DFT results

TaNi₂Be (Fm3̄m) by r2SCAN meta-GGA → total spin moment 0.00 μB per formula unit
NiCu (Pm3̄m) by optB88-vdW → total spin moment per formula unit 0.17 μB
TiNi₂Al₃ (P4/mmm) by r2SCAN meta-GGA → net moment per formula unit 0.00 μB
LaNiO2(O2) (P-1) by r2SCAN+U → magnetic moment per formula unit 0.00 μB
SiICl (C2/m) by r2SCAN+rVV10 → total spin moment 0.00 μB per formula unit
AcGaO3 (Pm-3m) by HSE06 hybrid DFT → net moment 0.00 μB/formula unit
Li₇Mn₃O₃F₇ (P4/mmm) by r2SCAN+U (remark: the magnetic order is undecided) → magnetic moment 0.00 μB/formula unit
Zn₂FeBiO₆ (Cmc2₁) by PBE+U (remark: another spin order may be lower) → net magnetic moment 4.79 μB per formula unit
HoNiPb₅ (Pmma) by r2SCAN meta-GGA (remark: 4f moments left out) → magnetic moment 0.00 μB per formula unit
Mn₃ZnO₄ (R3̄m) by DFT (PBEsol) (remark: another spin order may be lower) → total magnetic moment per formula unit 14.08 Bohr magnetons
MnRh (Pm-3m) by DFT (PBE) (remark: other calculations of this phase find no net moment) → total magnetic moment 4.03 μB/formula unit
TaTi2 (Fd-3m) by DFT-LDA → total spin moment 0.00 μB per formula unit
Be8SnSi8Sb15 (C2) by HSEsol → net magnetic moment 0.00 μB/formula unit
CrMn₂Fe (Fm3̄m) by r2SCAN meta-GGA (remark: doubtful) → total magnetic moment per formula unit 4.02 μB
gadolinium monosilicide (Pnma) by DFT (PBEsol) (remark: other calculations of this phase find no net moment) → total magnetic moment per formula unit 7.26 Bohr magnetons
Lu4CuFe2O12 (C2) by r2SCAN+U → net moment per formula unit 0.00 μB
AuI2Cl (P-421m) by r2SCAN+rVV10 → net magnetic moment 0.00 μB/formula unit
Ca₃PdGe₃ (C2/m) by r2SCAN+rVV10 → total magnetic moment 0.00 μB/formula unit
CoCu (P-3m1) by DFT (PBEsol) (remark: other calculations of this phase find no net moment) → magnetic moment 1.65 μB/formula unit
Tb2AuCd (P4/mmm) by r2SCAN meta-GGA (remark: 4f moments left out) → net moment 0.00 μB/formula unit
SrPbTe₂ (R3̄m) by r2SCAN meta-GGA → total magnetic moment per formula unit 0.00 μB
KNaSrHgSbAs (Pmc2₁) by r2SCAN meta-GGA → magnetic moment 0.00 μB per formula unit
Ti₆CoCuRh₄ (I4/mmm) by HSE06 hybrid DFT (remark: doubtful; another spin order may be lower) → net magnetic moment 2.81 μB/formula unit
Ti₂AuAg₃ (P4mm) by HSE06 hybrid DFT (remark: another spin order may be lower) → total spin moment per formula unit 1.77 μB